{"compound": "Mo2Re2O13", "space_group": "Cmc21", "method": "r²SCAN+U+rVV10", "unit cell volume (Z = 4) [Å³]": 873.8}
{"compound": "Nb2Sc6C7", "space_group": "P4332, no. 212", "method": "r2SCAN", "cell volume [Å³]": 795.0, "number of atoms in the cell": 60}
{"compound": "Au2PtMg", "space_group": "P4/mmm, no. 123", "method": "r2SCAN", "unit cell volume [Å³]": 65.44, "number of atoms in the cell": 4}
{"compound": "TlMnOSe", "space_group": "P4/nmm", "method": "PBEsol", "unit-cell volume (8 atoms) [Å³]": 165.4, "volume per atom [Å³]": 20.68}
{"compound": "SnRh", "space_group": "P213, no. 198", "method": "PBEsol", "unit cell volume [Å³]": 134.8, "number of atoms in the cell": 8}
{"compound": "Sc2Te", "space_group": "P63mc, no. 186", "method": "WC", "unit-cell volume (Z = 2) [Å³]": 152.9}
{"compound": "BiGaCsH", "space_group": "P3m1, no. 156", "method": "HSE06", "conventional cell volume [Å³]": 121.0, "number of formula units Z": 1}
{"compound": "Sr3Ru(CN)4", "space_group": "P-1", "method": "r²SCAN+rVV10", "unit cell volume [Å³]": 205.1, "number of formula units Z": 1}
{"compound": "Ga3S3Br2Cl", "space_group": "P21, no. 4", "method": "PBE", "unit-cell volume [Å³]": 652.5, "number of atoms in the cell": 18}
{"compound": "Cu9Ca2Sr", "space_group": "C2/m, no. 12", "method": "r2SCAN", "unit cell volume [Å³]": 392.0, "number of formula units Z": 2}
{"compound": "C8H2Cl4O4", "space_group": "C2/m", "method": "SevenNet-0+D3(BJ) (machine-learned potential)", "volume of the unit cell [Å³]": 548.5, "number of atoms in the cell": 36, "volume per atom [Å³]": 15.24}
{"compound": "Bi5Sb3Te12", "space_group": "Pm", "method": "r2SCAN", "cell volume V [Å³]": 729.4, "number of formula units Z": 1}
{"compound": "Mg3Cu5", "space_group": "C222", "method": "PBEsol", "volume of the unit cell (16 atoms) [Å³]": 219.7}
{"compound": "LaCsSiO4", "space_group": "P21/m, no. 11", "method": "r2SCAN", "volume of the unit cell (14 atoms) [Å³]": 261.7}
{"compound": "BeAgZr", "space_group": "Cmcm, no. 63", "method": "r2SCAN", "unit cell volume (Z = 4) [Å³]": 192.8}
{"compound": "V3Fe2CuO12", "space_group": "P-1, no. 2", "method": "r²SCAN+U", "unit cell volume [Å³]": 466.6, "number of formula units Z": 2}